Calculated properties

[r²SCAN] Ca2MgSi2O7 in P-421m: unit cell volume (Z = 2) = 304.6 Å³